{"compound": "Ta5NbN6", "space_group": "#189", "method": "HSE06 hybrid DFT", "conventional cell volume [Å³]": 125.9, "number of atoms in the cell": 12, "volume per atom [Å³]": 10.49}
{"compound": "Au6In4SnBi", "space_group": "#12", "method": "GGA-PBE", "cell volume V (24 atoms) [Å³]": 563.1}